Simulation summary

PBEsol predicts that Ag3SiF7 (Cm) has a unit cell volume of 302.1 Å³ and a number of formula units Z of 2. PBEsol predicts that Li6MgF8 (Fm-3m) has a unit cell volume (Z = 4) of 543.8 Å³. PBE predicts that ferroelectric LiNbO₃ has a unit cell volume (hexagonal axes) of 326.0 Å³ and a number of atoms in the cell of 30. r2SCAN+D3(BJ) gives monoclinic BiSeCl (P2₁/m, monoclinic) a cell volume V of 179.8 Å³ and a number of atoms in the cell of 6. r2SCAN+rVV10 gives C12H9Cl2CuN3S (Cc) a unit-cell volume (112 atoms) of 1226 Å³. AM05 predicts that cubic AgBaF₃ (Pm3̄m, cubic) has a unit-cell volume (Z = 1) of 92.28 Å³. r2SCAN+SOC predicts that orthorhombic Nb₄VW₃ (Cmmm, orthorhombic) has a cell volume (Z = 2) of 263.9 Å³. r2SCAN+U predicts that orthorhombic ZnV₃O₈ (Iba2, orthorhombic) has a cell volume V of 1183 Å³, a number of formula units Z of 8 and a volume per atom of 12.32 Å³. PBE predicts that InGaZnO4 (Imma) has a unit cell volume (28 atoms) of 340.8 Å³. r2SCAN predicts that tetragonal Ti₂Pd₅Cu (I4/mmm, tetragonal) has a volume of the unit cell of 232.2 Å³ and a number of formula units Z of 2. r2SCAN predicts that orthorhombic Al₅Sb₃Se₃ (Pmm2, orthorhombic) has a cell volume V of 312.7 Å³ and a number of formula units Z of 1. PBE+D3(BJ) gives trigonal HfSSe (P3̄m1, trigonal) a cell volume of 137.7 Å³, a number of atoms in the cell of 6 and a volume per atom of 22.94 Å³. MACE-MPA-0 (machine-learned potential) gives tetragonal Cd₂SSe (P4/mmm, tetragonal) a unit cell volume of 89.19 Å³ and a number of formula units Z of 1. HSE06 predicts that orthorhombic Li₂BO₂F (Pmc2₁, orthorhombic) has a unit cell volume of 115.2 Å³, a number of atoms in the cell of 12 and a volume per atom of 9.600 Å³. revTPSS predicts that Zr3SnO8 (P-43m) has a volume of the conventional unit cell of 136.2 Å³, a number of atoms in the cell of 12 and a volume per atom of 11.35 Å³. r2SCAN+rVV10 predicts that monoclinic Ag₂AuSbS₃ (Cc, monoclinic) has a volume of the unit cell of 625.2 Å³, a number of atoms in the cell of 28 and a volume per atom of 22.33 Å³. r2SCAN+rVV10 predicts that Bi2CrS4Cl (C2/m) has a unit cell volume (16 atoms) of 350.6 Å³. optPBE-vdW predicts that scheelite-type SrWO₄ has a unit cell volume (24 atoms) of 365.1 Å³. r2SCAN gives orthorhombic K₂SbF₅ (Cmcm, orthorhombic) a cell volume of 541.1 Å³ and a number of atoms in the cell of 32. r2SCAN gives Y3IrSn3 (C2/m) a cell volume of 700.3 Å³, a number of atoms in the cell of 28 and a volume per atom of 25.01 Å³. r2SCAN predicts that orthorhombic CmPt (Pnma, orthorhombic) has a cell volume V (8 atoms) of 184.6 Å³. HSE06 gives rhombohedral Mn₃Mg₂STe₄ (R3m, rhombohedral) (remark: not the ground state) a unit cell volume (hexagonal axes) of 928.9 Å³, a number of atoms in the cell of 30 and a volume per atom of 30.96 Å³. LDA gives orthorhombic Sn₅S₄Se (Immm, orthorhombic) a unit-cell volume of 471.8 Å³ and a number of formula units Z of 2. r2SCAN gives rhombohedral Na₂ZnSnCl₆ (R3, rhombohedral) a unit cell volume (hexagonal axes, 30 atoms) of 747.7 Å³ and a volume per atom of 24.92 Å³.